DFT results

formula & symmetry & method & result \\
\hline
LuCoIr2B2 & Cmmm & r2SCAN & bare Drude plasma energy 3.59 eV; minimum Drude plasma frequency over polarization directions 2.46 eV; ħω of the lowest plasmon 22.20 eV; solar-weighted absorptance of an optically thick sample 45 %; T_lum (film thickness 10 nm) 23 %; energy width ΔE of the hyperbolic window 0.00 eV \\
MgZr5Ru6 & Immm & r2SCAN & bare Drude plasma energy 4.77 eV; minimum Drude plasma frequency over polarization directions 4.57 eV; ħω of the lowest plasmon 12.75 eV; solar-weighted absorptance of an optically thick sample 46 %; T_lum (film thickness 10 nm) 23 %; energy width ΔE of the hyperbolic window 0.00 eV \\
rhombohedral Al2AgSr & R3m & r2SCAN & bare Drude plasma energy 4.75 eV; minimum Drude plasma frequency over polarization directions 4.00 eV; ħω of the lowest plasmon 10.60 eV; negative of the ratio of the real to the imaginary part of the permittivity at 633 nm 0.28; solar-weighted absorptance of an optically thick sample 43 %; T_lum (film thickness 10 nm) 36 % \\
tetragonal In3Zr & I4/mmm & r2SCAN & bare Drude plasma energy 4.48 eV; minimum Drude plasma frequency over polarization directions 4.23 eV; ħω of the lowest plasmon 12.84 eV; solar-weighted absorptance of an optically thick sample 44 %; T_lum (film thickness 10 nm) 11 %; energy width ΔE of the hyperbolic window 0.00 eV \\
monoclinic Ga2Ni8Si & C2/m & r2SCAN & bare Drude plasma energy 4.43 eV; minimum Drude plasma frequency over polarization directions 4.02 eV; ħω of the lowest plasmon 18.31 eV; negative of the ratio of the real to the imaginary part of the permittivity at 633 nm 0.52; solar-weighted absorptance of an optically thick sample 36 %; T_lum (film thickness 10 nm) 29 % \\
hexagonal ordered Hf0.5Zr0.5P & P63mc & r2SCAN & bare Drude plasma energy 3.29 eV; minimum Drude plasma frequency over polarization directions 2.51 eV; ħω of the lowest plasmon 19.14 eV; negative of the ratio of the real to the imaginary part of the permittivity at 633 nm 0.11; solar-weighted absorptance of an optically thick sample 45 %; T_lum (film thickness 10 nm) 27 % \\
monoclinic ordered CuSe0.5S1.5 & Pm & r2SCAN & bare Drude plasma energy 4.74 eV; minimum Drude plasma frequency over polarization directions 4.18 eV; ħω of the lowest plasmon 1.97 eV; width of the transparent window on the high-energy side of the plasmon 0.00 eV; negative of the ratio of the real to the imaginary part of the permittivity at 633 nm 0.05; solar-weighted absorptance of an optically thick sample 50 % \\
monoclinic Bi3SnPt2 & Pm & r2SCAN+rVV10 & bare Drude plasma energy 4.38 eV; minimum Drude plasma frequency over polarization directions 3.33 eV; ħω of the lowest plasmon 15.63 eV; solar-weighted absorptance of an optically thick sample 38 %; T_lum (film thickness 10 nm) 14 %; energy width ΔE of the hyperbolic window 0.00 eV \\
hexagonal Zr5Si4 & P63/mcm & r2SCAN & bare Drude plasma energy 3.15 eV; minimum Drude plasma frequency over polarization directions 2.30 eV; ħω of the lowest plasmon 17.69 eV; solar-weighted absorptance of an optically thick sample 47 %; T_lum (film thickness 10 nm) 22 %; energy width ΔE of the hyperbolic window 0.00 eV \\
Sc2RhAg & P4/mmm & r2SCAN & bare Drude plasma energy 5.57 eV; minimum Drude plasma frequency over polarization directions 4.79 eV; ħω of the lowest plasmon 12.00 eV; negative of the ratio of the real to the imaginary part of the permittivity at 633 nm 0.41; solar-weighted absorptance of an optically thick sample 41 %; T_lum (film thickness 10 nm) 50 % \\
orthorhombic PtRhNiCr & Pmmm & r2SCAN & bare Drude plasma energy 5.75 eV; minimum Drude plasma frequency over polarization directions 5.35 eV; ħω of the lowest plasmon 22.48 eV; negative of the ratio of the real to the imaginary part of the permittivity at 633 nm 0.09; solar-weighted absorptance of an optically thick sample 32 %; T_lum (film thickness 10 nm) 10 % \\
La2NiZn7 & P-4m2 & r2SCAN & bare Drude plasma energy 4.27 eV; minimum Drude plasma frequency over polarization directions 3.43 eV; ħω of the lowest plasmon 12.48 eV; negative of the ratio of the real to the imaginary part of the permittivity at 633 nm 0.48; solar-weighted absorptance of an optically thick sample 33 %; T_lum (film thickness 10 nm) 28 % \\
hexagonal Ga3Pd2Ce & P6/mmm & r2SCAN & bare Drude plasma energy 4.33 eV; ħω of the lowest plasmon 13.93 eV; negative of the ratio of the real to the imaginary part of the permittivity at 633 nm 0.39; solar-weighted absorptance of an optically thick sample 39 %; T_lum (film thickness 10 nm) 32 %; mean ε2 over 800–2500 nm (interband only, no Drude term) 29 \\
orthorhombic Sn4PtLa2 & Amm2 & r2SCAN & bare Drude plasma energy 3.62 eV; minimum Drude plasma frequency over polarization directions 2.80 eV; ħω of the lowest plasmon 12.79 eV; solar-weighted absorptance of an optically thick sample 47 %; T_lum (film thickness 10 nm) 24 %; energy width ΔE of the hyperbolic window 0.00 eV \\
trigonal YSr2Se3 & P-3m1 & r2SCAN+rVV10 & bare Drude plasma energy 3.10 eV; minimum Drude plasma frequency over polarization directions 1.50 eV; ħω of the lowest plasmon 1.67 eV; interband transition threshold 0.82 eV; width of the transparent window on the high-energy side of the plasmon 1.69 eV; solar-weighted absorptance of an optically thick sample 65 % \\
ScHf4P5 & R-3m & r2SCAN & bare Drude plasma energy 5.02 eV; minimum Drude plasma frequency over polarization directions 4.09 eV; ħω of the lowest plasmon 19.28 eV; solar-weighted absorptance of an optically thick sample 43 %; T_lum (film thickness 10 nm) 45 %; energy width ΔE of the hyperbolic window 0.00 eV \\